DFT results

With r²SCAN+rVV10, we obtain for 6H hexagonal perovskite RbMgCl3 an energy above hull of 0.0 meV/atom, a cohesive energy of 3.62 eV/atom and a density of 2.87 g/cm³. In experiments on it, the density is 2.77 g/cm³ (6H, single crystal).
With r²SCAN with HSE06 band edges, we obtain for Y2MoO3(SeO3)3 (P-1) a p type limit above valence band of 1.05 eV and a n type limit below conduction band of 0.83 eV.
Calculations on Ca3AlN3 (P63/m) with r²SCAN yield an electrons per atom (filled shells, Al 3p) of 1.1, a band centre from the valence band top (filled shells, Al 3p) of -2.13 eV, an electrons per atom (filled shells, N 2p) of 4.7 and a band centre from the valence band top (filled shells, N 2p) of -1.23 eV.
Calculations on Y3Cu6Ga5 (Immm) with r²SCAN yield a permittivity at 633 nm (ε1) of -4.9 and a permittivity at 633 nm (ε2) of 16.
Calculations on Nb on Ti's site in Ba2HfTiO6 (P4mm) with HSE (remark: further charges may be stable) yield a transition level above valence band (+1/0) of 3.52 eV and a transition level below conduction band (+1/0) of 0.54 eV.
Calculations on BaCd2S3 (Immm) (using the BaSr2S3 cell parameters) with N12 yield a lowest optical phonon at the zone centre (negative if imaginary) of -155.4 cm⁻¹.
With r²SCAN, we obtain for La4RhSi3 (Pmm2) a states at the Fermi level of 0.75 per eV per atom.
With PET-OMat-S (machine-learned potential), we obtain for HgPAs (R3m) (remark: doubtful: it relaxed to a cell whose proportions differ from the given one's by over 8%) a formation energy of 0.04 eV per atom.
With r²SCAN, we obtain for LaNiAl9 (P63/mmc) a shear modulus of 33.7 GPa, a Young's modulus of 89.6 GPa, a Poisson ratio of 0.33, a density of 3.78 g/cm³, a hydrostatic bulk modulus of 85.9 GPa and a universal anisotropy index of 1.3.
With HSE, we obtain for Ag2BeGeSe4 (I-4) a calculated least direct gap of 1.69 eV and a calculated band gap with spin-orbit coupling of 1.64 eV.
With r²SCAN+U, we obtain for KPuSn2F8 (P-1) a field gradient Vzz (K) of -1.46 ×10²¹ V/m², a field gradient's asymmetry (K) of 0.44, a quadrupole coupling size (K) of 2.13 MHz, a highest NQR line (K) of 1.10 MHz, a field gradient Vzz (Sn) of -22.0 ×10²¹ V/m² and a field gradient's asymmetry (Sn) of 0.21.
Calculations on AgAlO2 (Pna21) (calculated at 300 K) with r²SCAN yield a median free path (heat carriers) of 2.4 nm, a median speed (heat carriers) of 2.0 km/s and a median lifetime (heat carriers) of 2.7 ps.
With r²SCAN, we obtain for Li2Tl2US4 (C2/m) an electron effective mass of 2.60 electron masses.
With GGA-PBEsol, we obtain for CaSnF6 (P312) (pressurized to 4 GPa) a lowest optical phonon at the zone centre (negative if imaginary) of 68.05 cm⁻¹, a mean electronic relative permittivity of 2.236, a long-wavelength refractive index (mean over directions) of 1.496 and a birefringence (extraordinary less ordinary index) of 0.024.
With HSE, we obtain for BaScSn (P4/nmm) a lowest optical phonon at the zone centre (negative if imaginary) of 71.11 cm⁻¹.
Calculations on BaLaON (Pmc21) with HSE yield a calculated least direct gap of 2.30 eV and a calculated band gap with spin-orbit coupling of 1.74 eV.
With r²SCAN, we obtain for Lu5Pb3 (P63/mcm) a calculated band gap of 0.00 eV.
With r²SCAN+rVV10, we obtain for Tl3U2VSe6 (C2/m) a site moments (U) of 2.38 μB and a site moments (V) of 2.47 μB.
Calculations on Ba2Sc2O5 (P4/mmm) (pressurized to 9 GPa) with DFT-LDA yield a lowest optical phonon at the zone centre (negative if imaginary) of 97.14 cm⁻¹.
Calculations on CoPSe (Pbca) with r²SCAN yield an energy above hull of 0.0 meV/atom, a cohesive energy of 4.02 eV/atom and a density of 6.35 g/cm³. Experimentally, it has a density of 6.39 g/cm³ (pararammelsbergite type, 298 K, X-ray density).
Calculations on BiTiWO6 (R3) with r²SCAN yield a contrast of the reflectance between polarisations at 633 nm of 3 points, a mean ε2 of the transitions between bands from 800 to 2500 nm of 1.5, a mean absorption of a small sphere in water from 700 to 1350 nm of 22.5 μm² per μm³ and a mean absorption of a small sphere in water from 400 to 700 nm of 2.0 μm² per μm³.
Calculations on Li2Cu2ThSe4 (C2/m) with r²SCAN shifted to the HSE06 gap yield a refractive index at 589 nm (at 18° from a) of 2.77, a refractive index at 589 nm (along b) of 2.90 and a refractive index at 589 nm (at 49° from c) of 3.04.
With GGA-PBEsol, we obtain for Zr8CoNi5Pd3Pb8 (R3m) (remark: the magnetic order is undecided) a magnetic moment of 0.07 μB per atom.
Calculations on C4H12BKO12Sr (P1) with r²SCAN and r²SCAN+rVV10 yield a largest Pockels coefficient of 1.25 pm/V, a largest n3r of 4.87 pm/V and a largest n3r over the permittivity along the field of 0.91 pm/V.